Computed values

At the EAM (force field) level, WCu in R-3m shows a volume of the unit cell (hexagonal axes, 6 atoms) of 90.88 Å³. According to PBEsol, NaGaH4 in Cmcm, orthorhombic has a volume of the unit cell of 306.9 Å³ and a number of formula units Z of 4. According to PET-MAD-S 1.6+D3(BJ) (machine-learned potential), BeCd2Hg3Te6 in P3m1 has a volume of the unit cell (12 atoms) of 391.3 Å³ and a volume per atom of 32.60 Å³. According to vdW-DF3-opt1, NbW2 in C2/m, monoclinic has a volume of the unit cell of 196.0 Å³ and a number of atoms in the cell of 12. According to HSE06, Sr3LiPd3 in Cmcm has a volume of the unit cell of 723.0 Å³ and a number of formula units Z of 4. At the GFN1-xTB (tight binding) level, Ga2AlP3 in P3m1 shows a volume of the unit cell (12 atoms) of 265.4 Å³. At the r2SCAN level, NiGeAs in Pmn21 shows a volume of the unit cell of 93.78 Å³ and a number of formula units Z of 2. At the optB88-vdW level, Ag2CdIn2S5 in P3m1, trigonal shows a volume of the unit cell of 539.7 Å³ and a number of atoms in the cell of 20.